Computed values

formula, symmetry, system, method, result, measured
triclinic CoI5V, P-1, -, r2SCAN+U+rVV10, cell volume per atom 33.5 A^3/atom, -
orthorhombic K2PdSb2, Cmcm, -, r2SCAN+rVV10, magnetization M 0.00 μ_B/atom, -
rhombohedral N2SiZn, R-3m, biaxially strained by -1% in the (11-20) plane, PET-OMat-S (machine-learned potential), cell volume per atom 8.7 A^3/atom, -
monoclinic As4Se4, P2_1/c, -, r2SCAN+rVV10, calculated band gap 1.34 eV, "As4Se4 (amorphous): optical gap 1.55 eV (298 K, photon energy where absorption coefficient is about 8 cm-1, optical transmission)"